Calculated properties

* SnSi₃C₂Ge₂ [Amm2]: DFT-PBEsol cell volume 260.6 Å³, number of atoms in the cell 16
* CuAu-type InGaP₂: PET-OMAD-S (machine-learned potential) unit cell volume 90.69 Å³, number of formula units Z 1
* K₂WO₄ (potassium wolframate) [C2/m]: BEEF-vdW unit cell volume 553.8 Å³, number of formula units Z 4
* Ru [Cmcm]: DFT-HSE06 unit cell volume (4 atoms) 52.79 Å³
* Ta2MoPt [P4/mmm]: MACE-MPA-0 (machine-learned potential) unit cell volume (4 atoms) 67.17 Å³
* AgInSe₂ (silver indium diselenide) [P3m1]: DFT-r2SCAN unit-cell volume (Z = 1) 113.6 Å³, volume per atom 28.39 Å³
* InBN₂ [R3m]: PET-OMAD-S (machine-learned potential) cell volume V (hexagonal axes) 125.6 Å³, number of atoms in the cell 12
* Ga2Al3As3Sb2 [R3m]: PET-OMat-S (machine-learned potential) cell volume V (hexagonal axes) 789.5 Å³, number of atoms in the cell 30
* CoTaO4 [P-421m]: DFT-r2SCAN unit cell volume 122.4 Å³, number of formula units Z 2
* kieserite-type MgSeO₄·H₂O: DFT-r2SCAN unit cell volume 386.6 Å³, number of atoms in the cell 36, volume per atom 10.74 Å³
* Sr₂TiNbO₆ [Fm3̄m]: DFT-PBE volume of the unit cell (40 atoms) 513.0 Å³
* rock-salt PbTe [Fm-3m]: SCAN unit cell volume (8 atoms) 272.6 Å³, volume per atom 34.08 Å³
* LaRh₄Co₃O₁₂ [Im3̄]: PBE+U unit-cell volume (Z = 2) 425.6 Å³, volume per atom 10.64 Å³
* PdPb [Pnma]: DFT-r2SCAN cell volume V 170.4 Å³, number of formula units Z 4
* HgSb4 [P21/c]: PET-OMAD-S (machine-learned potential) cell volume V (10 atoms) 308.5 Å³, volume per atom 30.85 Å³
* TaPd₅Si [P4/mmm]: DFT-HSE06 unit cell volume (7 atoms) 106.1 Å³
* BaN₂ (barium pernitride) [C2/c]: PET-OMat-S (machine-learned potential) volume of the unit cell 232.3 Å³, number of formula units Z 4
* Nb2Se5 [C2/m]: r2SCAN+rVV10 conventional cell volume 632.8 Å³, number of atoms in the cell 28
* PtSi (platinum silicide) [P4/nmm]: MS2 unit cell volume (Z = 2) 56.97 Å³
* ZrSn2 [Cmcm]: DFT-r2SCAN cell volume V 277.6 Å³, number of formula units Z 4
* AgNiSbCl [R3m]: SevenNet-0 (machine-learned potential) (remark: doubtful: it relaxed to a cell whose proportions differ from the given one's by over 8%) volume of the unit cell (hexagonal axes) 245.4 Å³, number of formula units Z 3
* Pb₇S₂Se₂Te₃ [C2/m]: DFT (LDA) volume of the conventional unit cell (28 atoms) 810.5 Å³
* ordered HfSe₀.₇₅S₀.₂₅ [C2]: DFT-r2SCAN unit cell volume 300.8 Å³, number of atoms in the cell 16
* Ni₃Sn₂Sb₂ [Cm]: SevenNet-0 (machine-learned potential) unit-cell volume 259.2 Å³, number of formula units Z 2, volume per atom 18.52 Å³
* Zr₁₀Pb₃B₁₆ [P6̄m2]: DFT-r2SCAN cell volume V 370.9 Å³, number of formula units Z 1
* La2Cu9Ni3As7 [P-6]: DFT-PBE unit cell volume 334.9 Å³, number of formula units Z 1
* LiAgVO₄ [I2₁2₁2₁]: DFT-r2SCAN volume of the unit cell (28 atoms) 323.1 Å³, volume per atom 11.54 Å³
* Mn₂CoPt [P4/mmm]: DFT-PBEsol unit cell volume 46.53 Å³, number of formula units Z 1
* Ca2AgO3 [Immm]: DFT-r2SCAN unit cell volume (12 atoms) 164.2 Å³, volume per atom 13.68 Å³
* Zr₄PdCd [P4/mmm]: DFT-r2SCAN cell volume V (6 atoms) 127.7 Å³
* Sn (tin) [P6₃/mmc]: GFN1-xTB (tight binding) volume of the conventional unit cell (8 atoms) 275.8 Å³
* TaMo [Pm3̄m]: revPBE conventional cell volume 34.02 Å³, number of atoms in the cell 2, volume per atom 17.01 Å³